Calculated properties

r²SCAN+rVV10 predicts that ScTaS$_4$ (P2/m) has a hole density of states mass of 2.4 m_e, an effective density of valence states at 300 K of 9.6e+19 per cm³ and a distance to the next valence band of 0.00 eV.

r²SCAN+rVV10 predicts that MgBr6 (P-1) has a hole density of states mass of 6.2 m_e, an effective density of valence states at 300 K of 3.8e+20 per cm³ and a distance to the next valence band of 0.04 eV.

r²SCAN+rVV10 predicts that diindium pentatelluride(I) (Cc) has a hole density of states mass of 1.7 m_e, an effective density of valence states at 300 K of 5.3e+19 per cm³ and a distance to the next valence band of 0.00 eV.

r²SCAN+rVV10 predicts that LiScI$_4$ (C2/m) has a hole density of states mass of 3.3 m_e, an effective density of valence states at 300 K of 1.5e+20 per cm³ and a distance to the next valence band of 0.00 eV.

r²SCAN+rVV10 gives C12H10MgO5S (C2/c) a hole density of states mass of 4.4 m_e, an effective density of valence states at 300 K of 2.3e+20 per cm³ and a distance to the next valence band of 0.03 eV.

r²SCAN+U+rVV10 gives MnICl (P2$_1$/c) a hole density of states mass of 4.9 m_e, an effective density of valence states at 300 K of 2.7e+20 per cm³ and a distance to the next valence band of its spin of 0.00 eV.

r²SCAN+rVV10 gives GaAl$_2$Te$_3$ (C2/m) a hole density of states mass of 1.7 m_e, an effective density of valence states at 300 K of 5.6e+19 per cm³ and a distance to the next valence band of 0.08 eV.